According to r2SCAN+rVV10 shifted to the HSE06 gap, CuN4H12I4 (C2/m) has a long-wavelength index of refraction of 2.23, an optical permittivity ε_opt of 4.98, an optical constant n at 589 nm of 2.66, a zero-frequency electronic birefringence Δn(0) of 1.136, a birefringence (λ = 589 nm) of 1.960 and a direct absorption edge (α = 1 μm⁻¹) of 2.47 eV.
According to DFT-HSE06, Ag2PbO2 (C2/c) has a magnetization M of 0.00 Bohr magnetons per atom.
According to DFT-HSE06, H4PbNCl3 (R3) (+2.25% shear strain between [1-100] and [0001]) has a calculated minimum direct energy gap of 3.762 eV.
At the GW (G0W0 from r2SCAN) level, cotunnite-type calcium fluoride shows a calculated bandgap energy of 12.19 eV. Measurements on CaF2 (Fm-3m) find a band gap of 12.0 eV (298 K).
According to r2SCAN+rVV10, Li2(O2)Br2 (C2/m) has a ΔEf of -1.15 eV per atom.
At the r2SCAN+rVV10 level, NiAl(110) on YSi(010) (CrB structure) shows a separation work of 2.23 J m⁻², a work of adhesion (capped at twice the metal surface energy) of 2.23 J m⁻², a wetting angle of 83 ° and an equilibrium interfacial distance d0 of 2.37 Å.
According to DFT-r2SCAN, Sr3AgPtO6 (R-3c) has an EFG Vzz (Ag) of -4.74 ×10²¹ V/m², an asymmetry parameter of the electric field gradient at Ag of 0.03, an EFG Vzz (Sr) of -4.37 ×10²¹ V/m², an asymmetry parameter of the electric field gradient at Sr of 0.15, a magnitude of CQ(Sr) of 32.2 MHz and a highest Sr NQR frequency of 5.36 MHz.
According to DFT-r2SCAN, LaBiCu2O2S2 (P4mm) has an occupation n_3p per S atom of 4.9 and a barycentre of the filled part of the S 3p band referenced to the valence band edge Ev of -3.71 eV.
At the PBEsol+DMFT level, Na2AlNiO4 (P2/m) (at 2 GPa) (remark: not the ground state) shows a largest paramagnetic-state d-shell local moment at long times of 0.965 μ_B, a largest unscreened (instantaneous) d-shell local moment of 1.372 μ_B and a quasiparticle mass enhancement of 3.620.
At the DFT-r2SCAN level, PbHg2O4 (C2/m) shows a me* at 23° from c of 0.24 m₀, an effective mass of electrons at an angle of 20° to [101] of 0.33 m₀ and an electron mass parallel to the b-axis of 0.48 m₀.
At the rSCAN level, HfRu2Cd (P4/mmm) shows a magnetization M of 0.19 Bohr magnetons per atom.
At the r2SCAN+rVV10 level, Sn-119 Moessbauer spectrometry of PtSnS4 (P2/m) shows an isomer shift at Sn nuclei (CaSnO3 or SnO2 standard) of 1.31 mm/s, a Sn Mössbauer ΔEQ of 0.49 mm/s, an EFG Vzz (Sn) of -5.38 ×10²¹ V/m² and an asymmetry parameter of the electric field gradient at Sn of 0.84.
At the DFT-HSE06 level, the (010) surface of OsTe2 (Pnnm) (16.0 Å film) shows a calculated bandgap energy of 0.28 eV.
According to DFT-r2SCAN, LaPdAuSn2 (P21/m) has a Fermi-level DOS projected onto La 5d orbitals (per eV per La atom) of 0.55, a Fermi-level DOS projected onto La 4f orbitals (per eV per La atom) of 0.11, a Fermi-level DOS projected onto Pd 4d orbitals (per eV per Pd atom) of 0.18, a Fermi-level DOS projected onto Au 5d orbitals (per eV per Au atom) of 0.082, a Fermi-level DOS projected onto Sn 5s orbitals (per eV per Sn atom) of 0.050 and a Fermi-level DOS projected onto Sn 5p orbitals (per eV per Sn atom) of 0.33.
At the r2SCAN+U level, barium nickel pyrophosphate (P-1) (at 300 K) shows a median phonon MFP for thermal transport of 20 nm, a median vg of heat-carrying phonons of 2.6 km/s and a median τ of heat-carrying phonons of 7.3 ps.
At the DFT-r2SCAN level, zinc diselenite (C2/c) shows a CBM effective mass of 1.60 m₀.
According to r2SCAN with HSE06 band edges, the point defect H_i in lithium orthothioborate (Pnma) (in the growth that favours it most) has an E_form at the VBM (q = +1) of -0.35 eV and an E_form at the VBM (q = -1) of 3.41 eV.
At the DFT-r2SCAN level, NaSrAlH6 (F-43m) shows a highest H NQR frequency of 0.027 MHz.
At the DFT-r2SCAN level, ZrMnGe2 (Pbam) shows a magnetization M of 0.00 Bohr magnetons per atom.
At the DFT-HSE06 level, W4AlGe (I422) shows a lowest zone-center optical phonon frequency (negative if imaginary) of 85.47 cm^-1.
At the DFT-r2SCAN level, MgAg2Ga (P4/mmm) shows a Re εr at 633 nm wavelength of -21 and a dielectric loss factor ε″ at 633 nm wavelength of 10.
According to DFT-HSE06, ordered Si0.5Sn0.5 (Imm2) (-3% uniaxial strain along [001]) has a calculated bandgap energy of 0.33 eV.
According to DFT-HSE06, BiCu3Ni4O12 (Im-3) has a maximum absolute local magnetic moment on Ni (atomic-sphere integration) of 1.16 μ_B and a maximum absolute local magnetic moment on Cu (atomic-sphere integration) of 0.11 μ_B.
At the r2SCAN+rVV10 level, the (101) facet of Ba2CuScO4 (P4/mmm) shows a surface energy per unit area of 1.05 J m⁻².